{"compound": "tetragonal Ti2WGa", "space_group": "P4/mmm", "method": "r2SCAN", "volume of the unit cell [Å³]": 63.20, "number of atoms in the cell": 4}
{"compound": "NpAsTe", "space_group": "P4/nmm", "method": "PBEsol", "conventional cell volume [Å³]": 142.4, "number of atoms in the cell": 6, "volume per atom [Å³]": 23.73}
{"compound": "cubic TiIr2Al", "space_group": "Fm-3m", "method": "r2SCAN", "unit-cell volume [Å³]": 228.6, "number of atoms in the cell": 16, "volume per atom [Å³]": 14.28}
{"compound": "LiFeVO4", "space_group": "Cmcm", "method": "r2SCAN", "unit cell volume (Z = 4) [Å³]": 301.5}
{"compound": "monoclinic ordered Cd0.5Zn1.5NCl", "space_group": "Pc", "method": "r2SCAN", "unit cell volume (16 atoms) [Å³]": 296.2}
{"compound": "ThSbN", "space_group": "C2/m", "method": "r2SCAN+rVV10", "cell volume [Å³]": 275.9, "number of atoms in the cell": 12, "volume per atom [Å³]": 22.99}
{"compound": "tetragonal Fe2Pd", "space_group": "I4/mmm", "method": "r2SCAN", "unit cell volume (Z = 2) [Å³]": 79.14}
{"compound": "double perovskite NiMnIn2O6", "method": "r2SCAN+rVV10", "cell volume V [Å³]": 204.8, "number of atoms in the cell": 20}
{"compound": "NaZnSO4F", "space_group": "C2/c", "method": "r2SCAN", "volume of the conventional unit cell [Å³]": 369.9, "number of formula units Z": 4}
{"compound": "cubic LuHO", "space_group": "F-43m", "method": "r2SCAN", "unit cell volume (12 atoms) [Å³]": 137.4}
{"compound": "tetragonal Pb8Sb4OH2", "space_group": "I4/mmm", "method": "PBEsol", "volume of the conventional unit cell (30 atoms) [Å³]": 770.5}
{"compound": "orthorhombic Ba3ScAlO6", "space_group": "Cmmm", "method": "r2SCAN", "unit-cell volume [Å³]": 691.4, "number of formula units Z": 4}
{"compound": "tetragonal Hf2Pd", "space_group": "I4/mmm", "method": "PBEsol", "conventional cell volume (Z = 2) [Å³]": 112.3}
{"compound": "orthorhombic WMo", "space_group": "Cmmm", "method": "PBEsol", "conventional cell volume [Å³]": 62.05, "number of formula units Z": 2, "volume per atom [Å³]": 15.51}
{"compound": "rhombohedral HgZnO2", "space_group": "R3m", "method": "AM05", "conventional cell volume (hexagonal axes) [Å³]": 344.6, "number of formula units Z": 6}
{"compound": "Y3Rh7P4", "space_group": "C2/m", "method": "r2SCAN", "unit cell volume (Z = 2) [Å³]": 439.6}